Task: estimate the r²SCAN+rVV10 result for Ba₄Sb₂O (I4mm, #107) (temperature: 500).
Answer: phonon thermal conductivity along the c axis at 500 K from r2SCAN Boltzmann transport calculations 0.66 W/(m·K)